Calculations on Ag3PtI2Cl6 (space group C2/m) with r2SCAN+rVV10 yield a distance to the convex hull of 42 meV atom⁻¹, a cohesive energy of 2.75 eV per atom, a Fermi-level density of states of 0.57 per eV per atom, a bare Sommerfeld coefficient of 16.1 mJ/(mol K²), a density of 5.46 g/cc and a formation energy with SOC of -0.552 eV per atom.

Calculations on Ti4InBi (space group Cmmm) with r²SCAN yield a distance to the convex hull of 57 meV atom⁻¹, a cohesive energy of 4.08 eV per atom, a Fermi-level density of states of 0.78 per eV per atom, a bare Sommerfeld coefficient of 10.98 mJ/(mol K²), a density of 7.52 g/cc and a formation energy with SOC of -0.163 eV per atom.

Calculations on CuMn2O4 (space group Imma) with r2SCAN+U yield a distance to the convex hull of 29 meV atom⁻¹, a Fermi-level density of states of 0.09 per eV per atom, a bare Sommerfeld coefficient of 1.47 mJ/(mol K²) and a density of 5.37 g/cc. Measurements on CuMn2O4 (Fd-3m) find a density of 5.01 g/cm³.

With r²SCAN, we obtain for Y2C2Se (space group C2/c) a distance to the convex hull of 33 meV atom⁻¹, a cohesive energy of 6.31 eV per atom, a Fermi-level density of states of 0.25 per eV per atom, a bare Sommerfeld coefficient of 3.00 mJ/(mol K²) and a density of 5.10 g/cc.

Calculations on Ca2Au5Zn5 (space group Pmmm) with r²SCAN yield a distance to the convex hull of 17 meV atom⁻¹, a cohesive energy of 2.88 eV per atom, a Fermi-level density of states of 0.37 per eV per atom, a bare Sommerfeld coefficient of 10.6 mJ/(mol K²), a density of 10.32 g/cc and a formation energy with SOC of -0.504 eV per atom.

With r²SCAN, we obtain for LaCu2AlSi (space group P4/nmm) a distance to the convex hull of 4 meV atom⁻¹, a cohesive energy of 4.55 eV per atom, a Fermi-level density of states of 0.41 per eV per atom, a bare Sommerfeld coefficient of 4.85 mJ/(mol K²) and a density of 6.00 g/cc.

With r2SCAN+rVV10, we obtain for La4SiBi2 (space group I-42d) a distance to the convex hull of 19 meV atom⁻¹, a cohesive energy of 4.84 eV per atom, a Fermi-level density of states of 0.66 per eV per atom, a bare Sommerfeld coefficient of 10.92 mJ/(mol K²), a density of 7.35 g/cc and a formation energy with SOC of -1.002 eV per atom.

Calculations on Zr5TiGa3 (space group P63/mcm) with r²SCAN yield a distance to the convex hull of 47 meV atom⁻¹, a cohesive energy of 5.11 eV per atom, a Fermi-level density of states of 0.73 per eV per atom, a bare Sommerfeld coefficient of 15.48 mJ/(mol K²) and a density of 6.75 g/cc.

Calculations on ScZrNiRu (space group F-43m) with r²SCAN yield a distance to the convex hull of 52 meV atom⁻¹, a cohesive energy of 5.71 eV per atom, a Fermi-level density of states of 0.62 per eV per atom, a bare Sommerfeld coefficient of 5.80 mJ/(mol K²) and a density of 7.46 g/cc.

With r²SCAN, we obtain for Fe6Ga2C (space group P4/mmm) a distance to the convex hull of 105 meV atom⁻¹, a cohesive energy of 4.59 eV per atom, a Fermi-level density of states of 0.50 per eV per atom, a bare Sommerfeld coefficient of 10.53 mJ/(mol K²) and a density of 7.72 g/cc.

With r²SCAN, we obtain for La6Ge3N2 (space group I4/mmm) a distance to the convex hull of 38 meV atom⁻¹, a cohesive energy of 5.21 eV per atom, a Fermi-level density of states of 0.20 per eV per atom, a bare Sommerfeld coefficient of 5.1 mJ/(mol K²) and a density of 5.97 g/cc.

Calculations on Pd8GaAl2 (space group Immm) with r²SCAN yield a distance to the convex hull of 42 meV atom⁻¹, a cohesive energy of 4.50 eV per atom, a Fermi-level density of states of 0.30 per eV per atom, a bare Sommerfeld coefficient of 7.7 mJ/(mol K²) and a density of 9.91 g/cc.

With r²SCAN, we obtain for Sr3ScIn12 (space group P4/mmm) a distance to the convex hull of 80 meV atom⁻¹, a cohesive energy of 2.77 eV per atom, a Fermi-level density of states of 0.43 per eV per atom, a bare Sommerfeld coefficient of 16.3 mJ/(mol K²) and a density of 6.56 g/cc.

Calculations on Hf2TiNi2Pd2As4 (space group Pm) with r²SCAN yield a distance to the convex hull of 13 meV atom⁻¹, a cohesive energy of 5.02 eV per atom, a Fermi-level density of states of 0.16 per eV per atom, a bare Sommerfeld coefficient of 4.3 mJ/(mol K²), a density of 9.46 g/cc and a formation energy with SOC of -0.796 eV per atom.

Calculations on Ti2MnCo5B2 (space group P4/mbm) with r²SCAN yield a distance to the convex hull of 32 meV atom⁻¹, a cohesive energy of 5.32 eV per atom, a Fermi-level density of states of 0.32 per eV per atom, a bare Sommerfeld coefficient of 7.6 mJ/(mol K²) and a density of 7.39 g/cc.

Calculations on V8Sn (space group I4/mmm) with r²SCAN yield a distance to the convex hull of 32 meV atom⁻¹, a cohesive energy of 4.55 eV per atom, a Fermi-level density of states of 1.00 per eV per atom, a bare Sommerfeld coefficient of 21.24 mJ/(mol K²), a density of 6.82 g/cc and a formation energy with SOC of -0.033 eV per atom.